{"formula": "CdMg3O4", "sg": "Pm", "xc": "MACE-MPA-0 (machine-learned potential)", "unit cell volume [Å³]": 106.0, "number of formula units Z": 1}
{"formula": "NiAs", "sg": "Cmcm", "xc": "r2SCAN", "volume of the conventional unit cell [Å³]": 124.3, "number of atoms in the cell": 8}
{"formula": "Bi3Pd4Ba2As", "sg": "I4mm", "xc": "PBEsol", "unit cell volume [Å³]": 510.0, "number of formula units Z": 2}
{"formula": "Ruddlesden-Popper TiSr2O4", "sg": "I4/mmm", "xc": "rigid-ion Morse (force field)", "unit cell volume [Å³]": 193.8, "number of atoms in the cell": 14}